r2SCAN gives Cu₃Mn₃Te₈ (#166) a magnetisation of 0.33 T and a spin polarisation at Fermi level of 21 %.